Computed values

RbAgF3 (space group I4/mcm), holes by r²SCAN+SOC (remark: The undoped crystal's own electrons and holes change the coefficient by 10 μV/K or more up to 10²¹ per cm³ at 300 K, up to 10²¹ at 600 K and up to 10²¹ at 900 K, and the second set's often at heavier doping and lower temperature too. Those values, of which some even have their sign reversed, hang on the overlap, and on giving electrons and holes the same relaxation time. r2SCAN can close a real gap. HSE06 gives these bands no gap) → Seebeck coefficient at 900 K (doping 1e+18 per cm³) -2 μV/K, Seebeck coefficient at 900 K (doping 1e+19 per cm³) -2 μV/K, Seebeck coefficient at 900 K (doping 1e+20 per cm³) -2 μV/K, Seebeck coefficient at 900 K (doping 1e+21 per cm³) 5 μV/K
Hf2Mg2BaO7 (space group I4/mmm), conduction electrons by r²SCAN+SOC → Seebeck coefficient at 900 K (doping 1e+18 per cm³) -681 μV/K, Seebeck coefficient at 900 K (doping 1e+19 per cm³) -483 μV/K, Seebeck coefficient at 900 K (doping 1e+20 per cm³) -289 μV/K, Seebeck coefficient at 900 K (doping 1e+21 per cm³) -131 μV/K
BaCa6O(PO4)4 (space group R-3m), holes by HSE06+SOC (remark: The holes are so heavy that they may hop rather than move in bands, which the calculation assumes) → Seebeck coefficient at 900 K (doping 1e+18 per cm³) 818 μV/K, Seebeck coefficient at 900 K (doping 1e+19 per cm³) 620 μV/K, Seebeck coefficient at 900 K (doping 1e+20 per cm³) 421 μV/K, Seebeck coefficient at 900 K (doping 1e+21 per cm³) 216 μV/K
W2Ca2SrBa3O12 (space group P1), positive charge carriers (holes) by r²SCAN+SOC → Seebeck coefficient at 900 K (doping 1e+18 per cm³) 864 μV/K, Seebeck coefficient at 900 K (doping 1e+19 per cm³) 666 μV/K, Seebeck coefficient at 900 K (doping 1e+20 per cm³) 467 μV/K, Seebeck coefficient at 900 K (doping 1e+21 per cm³) 270 μV/K
In2MgTe2Se2 (space group C2), positive charge carriers (holes) by r²SCAN+SOC → Seebeck coefficient at 900 K (doping 1e+18 per cm³) 674 μV/K, Seebeck coefficient at 900 K (doping 1e+19 per cm³) 477 μV/K, Seebeck coefficient at 900 K (doping 1e+20 per cm³) 288 μV/K, Seebeck coefficient at 900 K (doping 1e+21 per cm³) 126 μV/K
CdMgS2 (space group P3m1), positive charge carriers (holes) by r²SCAN+SOC → Seebeck coefficient at 900 K (doping 1e+18 per cm³) 747 μV/K, Seebeck coefficient at 900 K (doping 1e+19 per cm³) 549 μV/K, Seebeck coefficient at 900 K (doping 1e+20 per cm³) 352 μV/K, Seebeck coefficient at 900 K (doping 1e+21 per cm³) 165 μV/K
SnCs2Se3 (space group C2/m), positive charge carriers (holes) by r²SCAN+SOC → Seebeck coefficient at 900 K (doping 1e+18 per cm³) 785 μV/K, Seebeck coefficient at 900 K (doping 1e+19 per cm³) 586 μV/K, Seebeck coefficient at 900 K (doping 1e+20 per cm³) 388 μV/K, Seebeck coefficient at 900 K (doping 1e+21 per cm³) 190 μV/K
NbSbO4 (space group Pna21), electrons by HSE06+SOC → Seebeck coefficient at 900 K (doping 1e+18 per cm³) -832 μV/K, Seebeck coefficient at 900 K (doping 1e+19 per cm³) -634 μV/K, Seebeck coefficient at 900 K (doping 1e+20 per cm³) -435 μV/K, Seebeck coefficient at 900 K (doping 1e+21 per cm³) -237 μV/K
Y3AlC3 (space group Pmma), electrons by r²SCAN+SOC (remark: The undoped crystal's own electrons and holes change the coefficient by 10 μV/K or more up to 10²¹ per cm³ at 300 K, up to 10²¹ at 600 K and up to 10²¹ at 900 K, and the second set's often at heavier doping and lower temperature too. Those values, of which some even have their sign reversed, hang on the overlap, and on giving electrons and holes the same relaxation time. r2SCAN can close a real gap. HSE06 gives these bands no gap) → Seebeck coefficient at 900 K (doping 1e+18 per cm³) -2 μV/K, Seebeck coefficient at 900 K (doping 1e+19 per cm³) -2 μV/K
GeSeS (space group P2_1/c), conduction electrons by r²SCAN+SOC → Seebeck coefficient at 900 K (doping 1e+18 per cm³) -656 μV/K, Seebeck coefficient at 900 K (doping 1e+19 per cm³) -458 μV/K, Seebeck coefficient at 900 K (doping 1e+20 per cm³) -265 μV/K, Seebeck coefficient at 900 K (doping 1e+21 per cm³) -104 μV/K
TiPO4F (space group C2/c), positive charge carriers (holes) by r²SCAN+SOC → Seebeck coefficient at 900 K (doping 1e+18 per cm³) 855 μV/K, Seebeck coefficient at 900 K (doping 1e+19 per cm³) 657 μV/K, Seebeck coefficient at 900 K (doping 1e+20 per cm³) 458 μV/K, Seebeck coefficient at 900 K (doping 1e+21 per cm³) 261 μV/K
cubic TiRb2F6 (space group Fm-3m), conduction electrons by r²SCAN+SOC (remark: The electrons are so heavy that they may hop rather than move in bands, which the calculation assumes) → Seebeck coefficient at 900 K (doping 1e+18 per cm³) -901 μV/K, Seebeck coefficient at 900 K (doping 1e+19 per cm³) -703 μV/K, Seebeck coefficient at 900 K (doping 1e+20 per cm³) -504 μV/K, Seebeck coefficient at 900 K (doping 1e+21 per cm³) -304 μV/K